Calculated properties

We ran revPBE on Fe in Fm-3m (remark: doubtful) and found that its volume of the unit cell (4 atoms) is 41.62 Å³ and its volume per atom is 10.40 Å³.
We ran PBE on hcp Ir and found that its volume of the unit cell is 29.21 Å³, its number of atoms in the cell is 2 and its volume per atom is 14.60 Å³.
When Mo3Te5 in C2/m is calculated with r2SCAN+rVV10, the volume of the unit cell is 2470 Å³, the number of atoms in the cell is 96 and the volume per atom is 25.73 Å³.
When Nb3Ir in Pm-3n is calculated with r2SCAN, the volume of the unit cell (8 atoms) is 136.5 Å³.
When Nb2AsP in Cm is calculated with PBEsol, the volume of the unit cell is 391.8 Å³, the number of formula units Z is 6 and the volume per atom is 16.32 Å³.
We ran HSE06 on γ-CuBr in F-43m and found that its volume of the unit cell (Z = 4) is 188.2 Å³ and its volume per atom is 23.53 Å³.
We ran PBE on BaZnF2Cl2 in R-3m and found that its volume of the unit cell (hexagonal axes, Z = 3) is 452.4 Å³.
When Pb2Sn2S3Te in Pmmm is calculated with PBE, the volume of the unit cell (8 atoms) is 225.1 Å³.
We ran PET-OMat-S (machine-learned potential) on Sc2In2YAlN6 in Cm and found that its volume of the unit cell is 713.1 Å³ and its number of atoms in the cell is 48.
We ran AM05 on SrBaTi2O6 in P4/mmm and found that its volume of the unit cell is 122.2 Å³ and its number of formula units Z is 1.
When IrRhZnAl in F-43m is calculated with r2SCAN+SOC, the volume of the unit cell (16 atoms) is 213.3 Å³.
When AgCuSi in F-43m is calculated with SevenNet-l3i5 (machine-learned potential), the volume of the unit cell is 199.9 Å³ and the number of formula units Z is 4.
We ran r2SCAN on HgAu2O4 in I4_1/a and found that its volume of the unit cell is 370.4 Å³ and its number of atoms in the cell is 28.
When hcp Au is calculated with PBE+D3(BJ), the volume of the unit cell (2 atoms) is 34.44 Å³.
When Sr2ZrTiO6 in P4mm is calculated with PBEsol, the volume of the unit cell is 130.2 Å³ and the number of atoms in the cell is 10.
We ran SOGGA11 on SrNb2Si2C in P4/mmm and found that its volume of the unit cell (Z = 1) is 110.7 Å³.
We ran PET-MAD-S 1.6 (machine-learned potential) on ordered Ta0.25Nb0.75C in Cmmm and found that its volume of the unit cell is 180.7 Å³, its number of atoms in the cell is 16 and its volume per atom is 11.29 Å³.
We ran r2SCAN on Sr2SeTe in P4/mmm and found that its volume of the unit cell is 138.0 Å³, its number of atoms in the cell is 4 and its volume per atom is 34.51 Å³.
We ran rVV10 on HoSI in Pmmn and found that its volume of the unit cell is 202.1 Å³ and its number of atoms in the cell is 6.
When CeGeO4 in I4_1/a is calculated with SevenNet-0 (machine-learned potential), the volume of the unit cell (24 atoms) is 298.2 Å³ and the volume per atom is 12.42 Å³.
When Ba2CrNbS4O2 in I4/mmm is calculated with HISS (remark: not the ground state), the volume of the unit cell (Z = 2) is 383.8 Å³.
When wurtzite CdO is calculated with HISS, the volume of the unit cell is 63.99 Å³ and the number of formula units Z is 2.
We ran r2SCAN+rVV10 on Ga3Al2SbAs4 in Cm and found that its volume of the unit cell is 474.0 Å³ and its number of atoms in the cell is 20.
We ran MACE-MPA-0 (machine-learned potential) on Li2BaHfO4 in I-42m and found that its volume of the unit cell is 232.2 Å³ and its number of atoms in the cell is 16.
We ran r2SCAN+rVV10 on In2PbF4 in I4/mmm and found that its volume of the unit cell is 257.8 Å³ and its number of atoms in the cell is 14.
We ran PBE on AlGa2BP4 in P-42m and found that its volume of the unit cell (Z = 1) is 146.9 Å³ and its volume per atom is 18.36 Å³.
We ran SevenNet-0 (machine-learned potential) on Ge2SnSiO8 in P1 and found that its volume of the unit cell is 215.5 Å³, its number of formula units Z is 1 and its volume per atom is 17.95 Å³.
We ran PBEsol on LaScO3 in P2_1/m and found that its volume of the unit cell (10 atoms) is 155.8 Å³.
We ran PBE+D3(BJ) on W3S4Se2 in Cm and found that its volume of the unit cell is 328.3 Å³ and its number of formula units Z is 2.
When MnZn3Cr8O16 in C222 is calculated with PBE+U, the volume of the unit cell is 614.9 Å³, the number of formula units Z is 2 and the volume per atom is 10.98 Å³.
When Si2O3Br2 in C2 is calculated with rev-vdW-DF2, the volume of the unit cell is 334.9 Å³ and the number of formula units Z is 2.
When EuLaZn3In in P3m1 is calculated with r2SCAN, the volume of the unit cell is 147.1 Å³ and the number of formula units Z is 1.